DFT results

Au$_{5}$RuLa$_{6}$ [Immm] was studied in r2SCAN, where its partial DOS of La 5d states at E$_{F}$ per eV and La atom equals 0.92, its partial DOS of La 4f states at E$_{F}$ per eV and La atom equals 0.12, its partial DOS of Ru 4d states at E$_{F}$ per eV and Ru atom equals 0.49 and its partial DOS of Au 5d states at E$_{F}$ per eV and Au atom equals 0.10. Within r2SCAN, ScTi2PtN [I4/mcm] is found to have a partial DOS of Sc 3d states at E$_{F}$ per eV and Sc atom of 0.25, a partial DOS of Ti 3d states at E$_{F}$ per eV and Ti atom of 0.49, a partial DOS of Pt 5d states at E$_{F}$ per eV and Pt atom of 0.11 and a partial DOS of N 2p states at E$_{F}$ per eV and N atom of 0.024. Within r2SCAN, Pd$_{2}$Sc$_{5}$ [Ibam] is found to have a partial DOS of Sc 3d states at E$_{F}$ per eV and Sc atom of 1.01 and a partial DOS of Pd 4d states at E$_{F}$ per eV and Pd atom of 0.13. Within r2SCAN, Mn$_{23}$Th$_{6}$ [Fm$\bar{3}$m] is found to have a partial DOS of Th 6d states at E$_{F}$ per eV and Th atom of 0.68, a partial DOS of Th 5f states at E$_{F}$ per eV and Th atom of 0.18 and a partial DOS of Mn 3d states at E$_{F}$ per eV and Mn atom of 0.31. Ga$_{2}$Pd$_{2}$Ca [I4/mmm] was studied in r2SCAN, where its partial DOS of Ca 3d states at E$_{F}$ per eV and Ca atom equals 0.35, its partial DOS of Pd 4d states at E$_{F}$ per eV and Pd atom equals 0.26, its partial DOS of Ga 4s states at E$_{F}$ per eV and Ga atom equals 0.045 and its partial DOS of Ga 4p states at E$_{F}$ per eV and Ga atom equals 0.51. Al$_{2}$Ba$_{3}$Si$_{4}$ [C2/m] was studied in r2SCAN, where its partial DOS of Ba 5d states at E$_{F}$ per eV and Ba atom equals 0.060, its partial DOS of Al 3p states at E$_{F}$ per eV and Al atom equals 0.009 and its partial DOS of Si 3p states at E$_{F}$ per eV and Si atom equals 0.056. Within r2SCAN, Ga$_{3}$CoSr [P6$_{3}$/mmc] is found to have a partial DOS of Sr 4d states at E$_{F}$ per eV and Sr atom of 0.18, a partial DOS of Co 3d states at E$_{F}$ per eV and Co atom of 0.54, a partial DOS of Ga 4s states at E$_{F}$ per eV and Ga atom of 0.016 and a partial DOS of Ga 4p states at E$_{F}$ per eV and Ga atom of 0.12. IrRhAsO$_{6}$ [P$\bar{3}$1c] was studied in r2SCAN, where its partial DOS of Rh 4d states at E$_{F}$ per eV and Rh atom equals 0.52, its partial DOS of Ir 5d states at E$_{F}$ per eV and Ir atom equals 1.31, its partial DOS of As 4s states at E$_{F}$ per eV and As atom equals 0.021, its partial DOS of As 4p states at E$_{F}$ per eV and As atom equals 0.020 and its partial DOS of O 2p states at E$_{F}$ per eV and O atom equals 0.20.